DFT results

Compound & Space group & Method & Remark & Result \\
\hline
rhombohedral Pt$_3$In$_2$S$_2$ & R$\bar{3}$m & r2SCAN & - & unit cell volume (hexagonal axes) 406.6 Å³; number of atoms in the cell 21 \\
cubic inverse perovskite Ca$_3$SiO & - & MACE-MPA-0 (machine-learned potential) & - & unit cell volume (Z = 1) 108.3 Å³ \\
tetragonal CuIn & I4/m & SevenNet-0 (machine-learned potential) & doubtful: it relaxed to a cell whose proportions differ from the given one's by over 8% & unit-cell volume (Z = 8) 307.5 Å³ \\
monoclinic AsP$_5$ & Cm & vdW-DF3-opt2 & - & cell volume (Z = 2) 239.6 Å³ \\